DFT results

Q: What does PBEsol+DMFT give for CoCu4In (F-43m) (-0.8% biaxial strain in the (001) plane) (remark: doubtful: the result may have an error that comes from the set-up or the analysis)?
A: The γ is 50.934 mJ/(mol K²).

Q: What does r²SCAN+rVV10 give for amorphous Hf50Sc50 oxide (remark: a learned potential made the glass)?
A: The vibrational contribution to the entropy at 300 K is 2.30 k_B per atom and the zero-point energy is 68.1 meV atom⁻¹.

Task: estimate the PBEsol+DMFT result for HfTiNbSn (P4mm).
Answer: γ 7.648 mJ/(mol K²)

Task: estimate the r2SCAN meta-GGA result for Rh2IrIn4 (R-3m).
Answer: E_above_hull 38 meV atom⁻¹, cohesion energy 4.33 eV per atom, density of states at the Fermi level 0.47 per eV per atom, band-structure Sommerfeld coefficient γ_band 7.77 mJ/(mol K²), ρ 11.08 g cm⁻³ and energy of formation including the spin-orbit interaction -0.381 eV per atom

Task: estimate the r2SCAN meta-GGA result for CoTa3S6 (P6322).
Answer: E_above_hull 0.0 meV atom⁻¹, cohesion energy 5.80 eV per atom, density of states at the Fermi level 0.32 per eV per atom, band-structure Sommerfeld coefficient γ_band 7.4 mJ/(mol K²), ρ 7.60 g cm⁻³ and energy of formation including the spin-orbit interaction -1.159 eV per atom

Task: estimate the r2SCAN meta-GGA result for Co6Zn5Ge (P2/m).
Answer: E_above_hull 85 meV atom⁻¹, cohesion energy 3.28 eV per atom, density of states at the Fermi level 0.29 per eV per atom, band-structure Sommerfeld coefficient γ_band 8.3 mJ/(mol K²) and ρ 8.51 g cm⁻³

Task: estimate the PBEsol+DMFT result for LuCo (Cmcm).
Answer: γ 5.548 mJ/(mol K²)

Task: estimate the PBEsol+DMFT result for HfZrNbN2 (R3m).
Answer: γ 4.790 mJ/(mol K²)

Q: What does r2SCAN meta-GGA give for Ti3Nb3Au (P-1)?
A: The E_above_hull is 104 meV atom⁻¹, the cohesion energy is 5.37 eV per atom, the density of states at the Fermi level is 1.03 per eV per atom, the band-structure Sommerfeld coefficient γ_band is 17.01 mJ/(mol K²), the ρ is 8.51 g cm⁻³ and the energy of formation including the spin-orbit interaction is -0.133 eV per atom.

Q: What does PBEsol+DMFT give for ZrNi4Ag (F-43m) (ε_biax = -1.2% in the (001) plane)?
A: The γ is 13.572 mJ/(mol K²).

Task: estimate the r2SCAN meta-GGA result for Ni2PtSn (Fm-3m).
Answer: E_above_hull 117 meV atom⁻¹, cohesion energy 4.75 eV per atom, density of states at the Fermi level 0.55 per eV per atom, band-structure Sommerfeld coefficient γ_band 5.20 mJ/(mol K²), ρ 12.92 g cm⁻³ and energy of formation including the spin-orbit interaction -0.173 eV per atom

Task: estimate the r2SCAN meta-GGA result for Cs2NaAgF6 (Fm-3m).
Answer: S_vib(50 K) 39 J/(mol K), S_vib(100 K) 115 J/(mol K), S_vib(200 K) 240 J/(mol K), S_vib(298 K) 328 J/(mol K), S_vib(600 K) 494 J/(mol K) and S_vib(1000 K) 619 J/(mol K)